Simulation summary

Compound, Space group, Method, Result
K2MoOCl5, I4mm, SevenNet-l3i5+D3(BJ) (machine-learned potential), unit cell volume (18 atoms) 464.0 Å³
Ga₃AlCu₄O₈, "P3̄m1, trigonal", DFT (LDA), volume of the unit cell 167.3 Å³; number of formula units Z 1
Ga2CuGeO5, P3m1, rev-vdW-DF2, cell volume V (Z = 1) 99.14 Å³
VSb2, I4/mcm, DFT-r2SCAN, volume of the conventional unit cell 257.4 Å³; number of formula units Z 4
LaBa₃As₃, "R3c, rhombohedral", HSEsol, volume of the conventional unit cell (hexagonal axes) 1365 Å³; number of atoms in the cell 42
ScNbO4, P-4m2, DFT-PBE, unit cell volume (6 atoms) 65.00 Å³; volume per atom 10.83 Å³
Ga₃RuLa₄, "Pmm2, orthorhombic", DFT-r2SCAN, conventional cell volume 212.5 Å³; number of formula units Z 1; volume per atom 26.56 Å³
SnAu₂Tl₂S₄, "Ibam, orthorhombic", DFT-PBE, cell volume V (36 atoms) 999.9 Å³